First-principles data

When LiCu2P2 [I4/mmm] (element: Li) is calculated with a learned potential, harmonic, on a structure that the potential relaxed and DFT didn't, the first phononic band gap edge ratio from a machine-learned interatomic potential (upper/lower, 1 when there is no gap) is 1.27, the MLIP zero-point energy E_ZPE is 39.1 meV/atom, the MLIP vibrational entropy S_vib at 298 K is 147.0 J/(mol K), the Li phonon band center (MLIP) is 179 cm^-1 and the one-dimensional root-mean-square displacement of lithium at 298 K (MLIP) is 0.191 Å.